Calculations on W<sub>2</sub>NiB<sub>2</sub> (I4/mmm, No. 139) with r2SCAN yield a volume of the conventional unit cell of 113.3 Å³ and a number of formula units Z of 2. Calculations on Na<sub>2</sub>SiSeO<sub>6</sub> (R3, No. 146) with r²SCAN+D4 yield a cell volume (hexagonal axes) of 312.1 Å³, a number of atoms in the cell of 30 and a volume per atom of 10.40 Å³. Calculations on cubic Laves phase LaAl2 (Fd-3m) with PBEsol yield a cell volume V of 523.7 Å³ and a number of atoms in the cell of 24. With PBEsol, we obtain for LaY<sub>2</sub>Co<sub>4</sub>Ga<sub>2</sub> (C2/m, No. 12) a unit cell volume (18 atoms) of 314.1 Å³ and a volume per atom of 17.45 Å³. Calculations on tetragonal MgH<sub>2</sub> with PET-OMAD-S (machine-learned potential) yield a conventional cell volume of 60.17 Å³, a number of atoms in the cell of 6 and a volume per atom of 10.03 Å³. Calculations on Ga7PAs6 (R3m) with GFN1-xTB (tight binding) yield a conventional cell volume (hexagonal axes, 42 atoms) of 999.4 Å³. With PBEsol, we obtain for Ti<sub>3</sub>Te<sub>2</sub> (I4/mmm, No. 139) a cell volume V of 210.4 Å³ and a number of formula units Z of 2. With HISS, we obtain for CoNiHg2 (P4/mmm) (remark: not the ground state) a unit cell volume of 63.49 Å³ and a number of atoms in the cell of 4. Calculations on Sn<sub>2</sub>CGe (P-4m2, No. 115) with PET-OMat-S (machine-learned potential) yield a unit cell volume (4 atoms) of 90.58 Å³. With SevenNet-0 (machine-learned potential), we obtain for hexagonal CdTe a unit cell volume (4 atoms) of 145.7 Å³. With r2SCAN, we obtain for TiGaAl (P4/nmm) a volume of the conventional unit cell of 96.17 Å³ and a number of atoms in the cell of 6. Calculations on Pt<sub>2</sub>SiGe (Pmc2<sub>1</sub>, No. 26) with PBEsol yield a volume of the unit cell of 124.7 Å³ and a number of atoms in the cell of 8. Calculations on Ge5Sn7 (Cm) with PBEsol yield a unit-cell volume (Z = 2) of 710.4 Å³ and a volume per atom of 29.60 Å³. With r2SCAN, we obtain for NbPt<sub>3</sub> (I4/mmm, No. 139) a conventional cell volume of 125.1 Å³, a number of formula units Z of 2 and a volume per atom of 15.64 Å³. With PBE, we obtain for Ga<sub>3</sub>SbS<sub>4</sub> (I4/mmm, No. 139) a volume of the unit cell of 325.1 Å³ and a number of formula units Z of 2. Calculations on Ag<sub>5</sub>MnCl<sub>12</sub> (C2/m, No. 12) with r²SCAN+rVV10 yield a unit cell volume of 831.6 Å³ and a number of atoms in the cell of 36. With r²SCAN+rVV10, we obtain for Cs<sub>2</sub>Ag<sub>2</sub>HfS<sub>4</sub> (C222, No. 21) a cell volume V of 512.5 Å³ and a number of atoms in the cell of 18. With HSE06+D3(BJ), we obtain for Ta2AgF12 (P-1) a unit-cell volume of 225.5 Å³ and a number of atoms in the cell of 15. With CHGNet 0.3.0 (machine-learned potential), we obtain for CaZn2As2 (P-3m1) a unit cell volume (5 atoms) of 107.9 Å³. With r2SCAN, we obtain for LaMgCu2Zn (I-4m2) a unit cell volume (10 atoms) of 193.4 Å³. With r2SCAN, we obtain for Ti3V2Fe10Sn2Ge2Sb (I4/mmm) a unit cell volume (Z = 2) of 531.6 Å³ and a volume per atom of 13.29 Å³. Calculations on HfIr2Ga (I4/mmm) with TM yield a unit cell volume of 122.9 Å³ and a number of formula units Z of 2. With vdW-DF-cx, we obtain for MgAs<sub>2</sub>Te<sub>4</sub> (R-3m, No. 166) a unit cell volume (hexagonal axes, 21 atoms) of 572.2 Å³. With PBEsol, we obtain for KLaTh<sub>2</sub>Te<sub>4</sub> (R-3m, No. 166) a unit cell volume (hexagonal axes) of 798.7 Å³ and a number of atoms in the cell of 24. With PBE, we obtain for GeIn<sub>2</sub>S<sub>2</sub>Te<sub>2</sub> (Imm2, No. 44) a volume of the unit cell of 375.2 Å³ and a number of formula units Z of 2. With r2SCAN, we obtain for ZrTi<sub>2</sub>S (Cmcm, No. 63) a unit-cell volume of 261.9 Å³, a number of atoms in the cell of 16 and a volume per atom of 16.37 Å³. Calculations on In<sub>3</sub>Se<sub>2</sub> (C2/m, No. 12) with PET-OMAD-S (machine-learned potential) yield a cell volume V (10 atoms) of 257.3 Å³ and a volume per atom of 25.73 Å³. With PBEsol, we obtain for GaAl<sub>3</sub>P<sub>2</sub>As<sub>2</sub> (Pmm2, No. 25) a conventional cell volume (8 atoms) of 172.7 Å³ and a volume per atom of 21.58 Å³. With HSE06, we obtain for Zn<sub>2</sub>SnSiAs<sub>4</sub> (I-4, No. 82) a cell volume of 376.5 Å³, a number of atoms in the cell of 16 and a volume per atom of 23.53 Å³. With SCAN, we obtain for MgZnO<sub>2</sub> (P3m1, No. 156) a volume of the unit cell of 93.97 Å³ and a number of formula units Z of 2. With r2SCAN, we obtain for HfGe<sub>3</sub>Si<sub>2</sub>N<sub>8</sub> (Pm, No. 6) a cell volume V of 173.2 Å³ and a number of atoms in the cell of 14. With r²SCAN+U, we obtain for F7Tl3U (Cm) a volume of the conventional unit cell of 449.5 Å³ and a number of atoms in the cell of 22.